compound, symmetry, theory, result
Au2InGaTe4, I-4, r2SCAN+rVV10, real part ε_1 of the complex permittivity for 633 nm light 6.6; imaginary part of the dielectric function at 633 nm 10
Au3PSe4, Pmn21, PET-OMAD-S (machine-learned potential), E_form 0.1 eV/atom
LaRh2As, Cmcm, r2SCAN meta-GGA, worst-axis ρ_0λ 39.2 ×10⁻¹⁶ Ω m²
NaCaVCl6, P-31c, r2SCAN+U+rVV10, electric field gradient asymmetry η at the vanadium nucleus 0.00; magnitude of e²qQ/h at the V site 9.22 MHz; highest V NQR frequency 1.98 MHz; principal EFG component V_zz at the Cl site 8.77 ×10²¹ V/m²; electric field gradient asymmetry η at the chlorine nucleus 0.62; magnitude of e²qQ/h at the Cl site 17.3 MHz